DFT results

| Crystal | Symmetry | System | Functional | Remark | Result |
|---|---|---|---|---|---|
| TaV4Sb4 | I4/m | - | r²SCAN | - | Ta 5d contribution to N(EF) in states per eV per Ta atom 0.28; V 3d contribution to N(EF) in states per eV per V atom 0.66; Sb 5s contribution to N(EF) in states per eV per Sb atom 0.013; Sb 5p contribution to N(EF) in states per eV per Sb atom 0.11 |
| α-Cr2O3 | - | neutral Cr vacancy, Cr-rich | r2SCAN+U | - | total moment difference (final − initial) 0.0 Bohr magnetons |
| Ca2Pd2Ge | Fdd2 | electrons | HSE06 + SOC | - | (S²σ/τ)_max at T = 300 K 16 ×10¹⁰ W/(m K² s); (S²σ/τ)_max at T = 600 K 32 ×10¹⁰ W/(m K² s); (S²σ/τ)_max at T = 900 K 27 ×10¹⁰ W/(m K² s) |
| Ti2CuZn3 | P63/mmc | - | r²SCAN | - | volume 14 Å³ per atom |
| La3Ge6N11 | P4bm | - | r²SCAN | - | elastic stiffness C11 210 GPa; elastic stiffness C12 94.1 GPa; elastic stiffness C13 46.1 GPa; elastic stiffness C33 221 GPa; elastic stiffness C44 63.0 GPa; elastic stiffness C66 99.7 GPa |
| Ag2ZnGeTe4 | I-4 | Ga on the Ge site, 1 in 4 | HSE06 | - | energy of substitution -0.3 eV |
| MnFe4Al3 | P4/mmm | +2% uniaxial strain along [001] | PBEsol+DMFT | - | largest long-lived d-shell local moment in the paramagnetic state 1.711 Bohr magnetons; maximum instantaneous local moment of a d shell 2.506 Bohr magnetons; quasi-particle mass in units of the bare band mass 2.473 |
| V12NiGa3 | Pmmm | - | r²SCAN | - | crystal density 6.87 g/cm³ |
| C15H17FN2O5 | P21 | - | r2SCAN+rVV10 | - | heat of formation -0.2 eV per atom |
| Bi2AsS2 | C2/m | F on the S site, site 4i at 0.33 0 0.42, in the growth that favours it most | r2SCAN+rVV10 with HSE06 band edges | further charges may be stable | energy of defect formation with the Fermi level at the gap centre 0.65 eV |
| Mg(0001) contact to 1L-phosphorene | - | - | r2SCAN+rVV10 | - | unrelaxed interfacial cleavage energy 0.768 J m-2; interfacial spacing 2.64 Å; contact work function 3.84 eV; vacuum-level shift ΔE_vac upon sheet adsorption 0.653 eV |
| YPt4Al3 | R-3m | - | r²SCAN | - | Bader partial charge averaged over Y sites 1.87 e; Bader partial charge averaged over Pt sites -2.06 e; Bader partial charge averaged over Al sites 2.12 e |
| La2IrPdSi4 | Amm2 | - | r²SCAN | - | La 5d contribution to N(EF) in states per eV per La atom 0.54; La 4f contribution to N(EF) in states per eV per La atom 0.085; Ir 5d contribution to N(EF) in states per eV per Ir atom 0.37; Pd 4d contribution to N(EF) in states per eV per Pd atom 0.19; Si 3p contribution to N(EF) in states per eV per Si atom 0.29 |
| Al0.378In0.622Sb | F-43m | random solid solution | HSE06 | - | calculated band gap in the presence of spin-orbit coupling 0.84 eV; calculated bowing parameter b of the energy gap 0.20 eV |
| CuGa0.25In0.75Se2 | I-42d | random solid solution | r²SCAN | - | volume 24 Å³ per atom |
| MnFe2Al3 | Cmmm | at 4 GPa | WC | - | density of states within about 0.2 eV of the Fermi energy 0.921 states/eV per atom; spin polarization near the Fermi level -68.82 %; largest local spin magnetic moment μ_spin 2.060 Bohr magnetons |
| Y4SiS3 | I4/mmm | - | r²SCAN | metallic, and in good metals electrons carry most of the heat | Pugh's ratio B/G 1.50; longitudinal sound velocity 6.11 km/s; vt 3.63 km/s; average elastic wave velocity vm 4.02 km/s; Debye characteristic temperature 426 K; κ_min 0.94 W m⁻¹ K⁻¹ |
| (21-30)-oriented ScHf surface | P-6m2 | - | PBEsol | - | surface energy 1.7 J m-2 |
| VWO4 | Pmc21 | - | r2SCAN+rVV10 | - | heat of formation -2.3 eV per atom |
| TaRhIrPt | Pmmm | - | r²SCAN | - | calculated band gap 0.0 eV |
| CsNaHfO3 | Cmcm | at 600 K | r²SCAN | - | wavenumber below which vibrational modes carry 50% of the heat current 47 1/cm; wavenumber below which vibrational modes carry 90% of the heat current 454 1/cm |
| Ru2SnGe | P4/mmm | - | r²SCAN | - | reflectance at 450 nm 50 %; reflectance at 550 nm 55 %; reflectance at 633 nm 49 %; reflectance at 650 nm 48 % |
| Cr3C2(001)/CdSnAs2(100) stack | - | - | r2SCAN+rVV10 | this method failed a lab check: work of separation | separation work 2.32 J m-2 |
| W2GeC | P63/mmc | on the lattice of Nb2GeC | PBEsol | - | lowest zone-centre optic mode frequency (negative when imaginary) 42.39 1/cm |